Simulation summary

compound; space group; functional; result
rhombohedral CNTi2; R-3m; GGA-PBE; "volume of the conventional unit cell (hexagonal axes) 118.5 Å³; number of formula units Z 3"
hexagonal AlInO5Zn2; P6_3/mmc; WC; "volume of the conventional unit cell (18 atoms) 206.7 Å³; volume per atom 11.48 Å³"
rock-salt sodium bromide; -; r²SCAN; "volume of the conventional unit cell (8 atoms) 210.9 Å³; volume per atom 26.36 Å³"
tetragonal GaIr4La2Pb3; P-4m2; r²SCAN+SOC; "volume of the conventional unit cell (10 atoms) 222.3 Å³; volume per atom 22.23 Å³"
Cd2Zn2SeTe3; P3m1; GGA-PBEsol; "volume of the conventional unit cell 234.6 Å³; number of formula units Z 1; volume per atom 29.33 Å³"
T2-Al2C2Mg; -; r²SCAN; "volume of the conventional unit cell 56.95 Å³; number of formula units Z 1; volume per atom 11.39 Å³"
trigonal B2NP; P3m1; r²SCAN; volume of the conventional unit cell (4 atoms) 35.17 Å³
orthorhombic GaLa2Ni2; Immm; r²SCAN; volume of the conventional unit cell (Z = 2) 204.7 Å³
monoclinic silver orthovanadate; C2/c; GGA-PBEsol; "volume of the conventional unit cell 448.3 Å³; number of atoms in the cell 32"
orthorhombic C4HfNbTa2; Pmm2; GGA-PBEsol; volume of the conventional unit cell (8 atoms) 89.95 Å³
KNaTe; P63mc; r²SCAN; volume of the conventional unit cell (Z = 2) 199.5 Å³
orthorhombic manganese tetrafluoride; Fdd2; r²SCAN+rVV10; "volume of the conventional unit cell 493.2 Å³; number of formula units Z 8; volume per atom 12.33 Å³"
trigonal AlInN2Ti4; P-3m1; r²SCAN; "volume of the conventional unit cell 218.9 Å³; number of formula units Z 2"
SnSi2CGe2; Cm; r²SCAN; "volume of the conventional unit cell (12 atoms) 226.2 Å³; volume per atom 18.85 Å³"
rhombohedral Al5As7In3P; R3m; MACE-MPA-0 (machine-learned potential); "volume of the conventional unit cell (hexagonal axes) 1206 Å³; number of atoms in the cell 48"
B2 YRh; Pm-3m; r²SCAN; volume of the conventional unit cell (2 atoms) 39.92 Å³
KCaBi; P-62m; r²SCAN+rVV10; "volume of the conventional unit cell (9 atoms) 331.2 Å³; volume per atom 36.80 Å³"
rhombohedral AuCTi2; R3m; PET-OMAD-S (machine-learned potential); "volume of the conventional unit cell (hexagonal axes, Z = 3) 161.5 Å³; volume per atom 13.46 Å³"
cubic perovskite barium zirconate; -; TM; volume of the conventional unit cell (5 atoms) 74.43 Å³
zinc-blende GaN; F-43m; GFN1-xTB (tight binding); "volume of the conventional unit cell 103.3 Å³; number of atoms in the cell 8; volume per atom 12.91 Å³"
rhombohedral Bi2HfS6Sr; R3; GGA-PBEsol; volume of the conventional unit cell (hexagonal axes, 30 atoms) 773.2 Å³
hexagonal tin telluride; P6_3/mmc; rev-vdW-DF2; "volume of the conventional unit cell 131.1 Å³; number of formula units Z 2; volume per atom 32.78 Å³"
rhombohedral CoCu2GaSc4; R-3m; GGA-PBEsol; "volume of the conventional unit cell (hexagonal axes) 393.8 Å³; number of formula units Z 3"
LiFeF6; P312; r²SCAN; volume of the conventional unit cell (8 atoms) 87.31 Å³
LiHSe; Ama2; optPBE-vdW; "volume of the conventional unit cell (12 atoms) 223.8 Å³; volume per atom 18.65 Å³"
triclinic BrO4ThV; P-1; r²SCAN+rVV10; volume of the conventional unit cell (Z = 2) 246.5 Å³
orthorhombic C3Si2Ta; Cmc2_1; SevenNet-l3i5 (machine-learned potential); volume of the conventional unit cell (Z = 4) 280.1 Å³
rhombohedral C3HfNTi3; R3m; PET-OMat-S (machine-learned potential); "volume of the conventional unit cell (hexagonal axes) 255.9 Å³; number of formula units Z 3"
rhombohedral Mg2S2Te3Zn3; R3m; GGA-PBEsol; "volume of the conventional unit cell (hexagonal axes) 780.4 Å³; number of atoms in the cell 30; volume per atom 26.01 Å³"
orthorhombic CoK2Se2; Immm; GGA-PBEsol; "volume of the conventional unit cell 251.1 Å³; number of atoms in the cell 10"
Co2CS; Pmn21; GGA-PBE; "volume of the conventional unit cell 88.60 Å³; number of atoms in the cell 8"
L12 PtAu3; Pm-3m; GGA-PBE; volume of the conventional unit cell (Z = 1) 69.27 Å³